Simulation summary

We ran PBEsol+DMFT at 600 K with a fixed double counting, paramagnetic, with an assumed rate for phonons on L12 Fe3Ga (double counting: fixed, bands: pbesol, kelvin: 600) and found that its DMFT resistivity in the paramagnetic state at 600 K is 101 micro-ohm cm and its paramagnetic DMFT Seebeck coefficient at 600 K is -5 μV K⁻¹.
When D019 Fe3Sn (P63/mmc, no. 194) (j: 0.72, double counting: fixed, bands: r2scan, kelvin: 600) is calculated with r2SCAN+DMFT at 600 K with J = 0.72 eV and a fixed double counting, paramagnetic, with an assumed rate for phonons, the DMFT resistivity in the paramagnetic state at 600 K is 119 micro-ohm cm.